First-principles data

compound  symmetry  functional  result
Hg3ZnSe4  R3m  vdW-DF3-opt2  unit-cell volume (hexagonal axes) 673.1 Å³; number of atoms in the cell 24
HgBiOSe  C2, no. 5  GGA-PBEsol  unit cell volume 349.2 Å³; number of formula units Z 4
In3Ga3PSb5  Pmm2, no. 25  PET-MAD-S 1.6 (machine-learned potential)  cell volume V (Z = 1) 295.8 Å³
Li6AlTa24Se49  Cm, no. 8  r2SCAN+D4  cell volume V 4123 Å³; number of atoms in the cell 160
CaRe3B4  P6_3/m, no. 176  r²SCAN  unit cell volume 177.6 Å³; number of formula units Z 2; volume per atom 11.10 Å³
CsKS  P4_2/mmc, no. 131  LDA  unit cell volume (Z = 2) 218.6 Å³
Sr2YCu3O7  Pmmm  r²SCAN  volume of the conventional unit cell 161.5 Å³; number of atoms in the cell 13; volume per atom 12.42 Å³
barium nickel fluoride  Cmc2_1, no. 36  GGA-PBEsol  unit cell volume 342.2 Å³; number of formula units Z 4
Ag3Pd3Sn2  Pmm2, no. 25  AM05  unit cell volume 134.9 Å³; number of formula units Z 1; volume per atom 16.86 Å³
BaCaAgBi  F-43m, no. 216  MACE-MPA-0 (machine-learned potential)  cell volume 539.1 Å³; number of formula units Z 4
ScInSnSiO7  P1, no. 1  GGA-PBEsol  unit cell volume 144.4 Å³; number of atoms in the cell 11
B2 RuAl  Pm-3m  r²SCAN  cell volume V (2 atoms) 26.52 Å³; volume per atom 13.26 Å³
hexagonal diamond tin  -  GGA-PBE  conventional cell volume (4 atoms) 146.9 Å³
BeSO4·4H2O  I-4c2  r2SCAN+rVV10  volume of the unit cell 669.6 Å³; number of atoms in the cell 72
Ni8As2P  C2/m, no. 12  HSE06  cell volume V 247.9 Å³; number of formula units Z 2
Mg3SeS2  Cmc2_1, no. 36  HSE06  cell volume V 571.7 Å³; number of atoms in the cell 24
TeSe  P1, no. 1  AM05  unit-cell volume (6 atoms) 171.1 Å³
TiMo2NbS8  P3m1, no. 156  PBE+D3(BJ)  cell volume V (Z = 1) 213.9 Å³; volume per atom 17.82 Å³
cubic Pt3Al  -  EAM (force field)  volume of the conventional unit cell (Z = 1) 60.04 Å³
TiVGe2Si2  F222, no. 22  HSE06  volume of the conventional unit cell 335.6 Å³; number of formula units Z 4
Cs2LiMgInSn3  C2/m  r²SCAN  volume of the unit cell 1264 Å³; number of formula units Z 4
tricalcium tungstate  R3, no. 146  HSE06  conventional cell volume (hexagonal axes, 30 atoms) 400.5 Å³
Ca3AgSn2  P4/mmm, no. 123  GGA-PBEsol  unit cell volume (Z = 1) 156.4 Å³
Hg3Zn2Se2Te3  R3m  r²SCAN  unit-cell volume (hexagonal axes, 30 atoms) 907.9 Å³